crystal & space group & method & remark & result \\
\hline
Cd3SSe2 & Cc & M06-SX & - & unit cell volume 659.3 Å³; number of formula units Z 4; volume per atom 27.47 Å³ \\
SrSiO3 & Pm-3m & DFT-HSE06 & - & unit cell volume (Z = 1) 48.58 Å³ \\
ScAu4Zn & No. 2 & DFT-PBEsol & - & unit cell volume (Z = 1) 101.8 Å³ \\
Sr5O(PO4)3 & No. 176 & DFT-r2SCAN & - & unit cell volume 605.2 Å³; number of formula units Z 2 \\
HfTa3Si4 & No. 6 & PET-OMat-S (machine-learned potential) & - & unit cell volume 126.2 Å³; number of formula units Z 1 \\
Cu3Sb & No. 63 & DFT-PBEsol & - & unit cell volume 233.0 Å³; number of atoms in the cell 16 \\
ZnCoPu2O8 & Cmmm & r2SCAN+U & - & unit cell volume (Z = 2) 292.8 Å³ \\
BaCu2Ge & P63/mmc & SevenNet-l3i5 (machine-learned potential) & - & unit cell volume (Z = 2) 179.4 Å³ \\
Pb2Sc7N6 & No. 194 & r2SCAN+rVV10 & - & unit cell volume 425.4 Å³; number of atoms in the cell 30 \\
Ge3(BO3)2 & No. 167 & r2SCAN+rVV10 & - & unit cell volume (hexagonal axes, Z = 6) 869.2 Å³; volume per atom 13.17 Å³ \\
K2AgIrH6 & P-3m1 & TPSS & - & unit cell volume (10 atoms) 156.7 Å³ \\
FeIr4Zn & No. 123 & DFT-PBEsol & not the ground state & unit cell volume 80.72 Å³; number of atoms in the cell 6 \\
MgCu2In & P4/mmm & PET-OMat-S (machine-learned potential) & - & unit cell volume (Z = 1) 64.80 Å³ \\
Pd6B & Fddd & DFT-r2SCAN & - & unit cell volume 784.6 Å³; number of atoms in the cell 56 \\
Lu2NiZn & No. 38 & r2SCAN+rVV10 & - & unit cell volume 156.5 Å³; number of formula units Z 2 \\
CaCu2O3 & No. 59 & optB88-vdW & - & unit cell volume (Z = 2) 151.8 Å³ \\